First-principles data

Q: What does r2SCAN give for Nb6Cr7 in R-3m?
A: The E_form is 0.16 eV/atom.

Task: estimate the r2SCAN with HSE06 band edges result for the point defect V(Pd) in Pd3Nb2Se8 in Pbam (site at 0 0 0, multiplicity 2, Wyckoff letter a).
Answer: E_ZPL (hole capture, initial charge -1) 0.62 eV, lattice relaxation energy for hole capture by the -1 charge state 0.08 eV, emission peak energy for radiative hole capture in charge state -1 0.54 eV and luminescence band width at room temperature for capture of a hole by the defect with charge -1 0.15 eV

Task: estimate the r2SCAN result for Hg3Cs2Ge2S8 in P-1.
Answer: r2SCAN E_g w/o SOC 2.31 eV

Q: What does r2SCAN+rVV10 give for a Ge(110)/InGaP2(100) [zincblende (110)] stack (remark: not checked against measurements)?
A: The valence band offset ΔE_v (positive if lower in InGaP2) is 0.85 eV and the conduction band offset ΔE_c (positive if lower in InGaP2) is -0.17 eV.

Q: What does r2SCAN+SOC give for holes in Tl3AsO4 in P63?
A: The Seebeck coefficient α for a doping density of 1e+18/cm³ at 900 K is 756 μV K⁻¹, the Seebeck coefficient α for a doping density of 1e+19/cm³ at 900 K is 558 μV K⁻¹, the Seebeck coefficient α for a doping density of 1e+20/cm³ at 900 K is 360 μV K⁻¹ and the Seebeck coefficient α for a doping density of 1e+21/cm³ at 900 K is 166 μV K⁻¹.

Task: estimate the r2SCAN result for TaSi2N4 in P63/mmc.
Answer: theoretical density 6.44 g/cm^3, E_hull (compound itself excluded from the hull) 104 meV atom⁻¹ and cohesion energy 6.39 eV/atom

Task: estimate the r2SCAN result for enargite (Cu3AsS4).
Answer: dν/dP of the highest-wavenumber mode 7.1 cm-1/GPa, Grüneisen constant of the highest-frequency vibration 1.66, lowest Grüneisen parameter among modes from 50 cm-1 upward -0.7 and B_0 81 GPa

Q: What does r2SCAN give for SnPd4Sb3 in Imm2?
A: The R at λ = 450 nm is 55 %, the R at λ = 550 nm is 69 %, the R at λ = 633 nm is 71 % and the R at λ = 650 nm is 70 %.

Q: What does r2SCAN give for V6CoAu in Pm-3 (remark: metallic, and in good metals electrons carry most of the heat)?
A: The K/G is 1.84, the longitudinal wave speed c_L is 5.90 km s⁻¹, the shear wave velocity is 3.31 km s⁻¹, the mean sound velocity v_m is 3.69 km s⁻¹, the θ_D is 462 K and the amorphous limit of the lattice thermal conductivity is 1.2 W/m-K.

Task: estimate the r2SCAN+rVV10 with HSE06 band edges result for the point defect V(Dy) in DyTlSe2 in R-3m (growth conditions most conducive to defect formation).
Answer: formation energy (charge 0, Fermi level at VBM) 1.09 eV, formation energy (charge -1, Fermi level at VBM) 1.10 eV, formation energy (charge -2, Fermi level at VBM) 1.14 eV and formation energy (charge -3, Fermi level at VBM) 1.21 eV

Q: What does mBJ give for Al4Se4TeS in Pmm2 (-1.5% biaxial strain in the (100) plane)?
A: The hole effective mass (harmonic mean over directions) is 1.797 m₀.

Task: estimate the HSE06+SOC result for p-type conduction in GaLiSi2O6 in C2/c.
Answer: Seebeck coefficient α for a doping density of 1e+18/cm³ at room temperature 726 μV K⁻¹, Seebeck coefficient α for a doping density of 1e+19/cm³ at room temperature 528 μV K⁻¹, Seebeck coefficient α for a doping density of 1e+20/cm³ at room temperature 331 μV K⁻¹ and Seebeck coefficient α for a doping density of 1e+21/cm³ at room temperature 140 μV K⁻¹